{"compound": "GdRu₃Si₂", "space_group": "P6/mmm", "method": "DFT (PBEsol)", "conventional cell volume [Å³]": 94.94, "number of formula units Z": 1}
{"compound": "O₉TeW₂", "space_group": "P4/mmm", "method": "LAK", "conventional cell volume [Å³]": 164.5, "number of atoms in the cell": 12}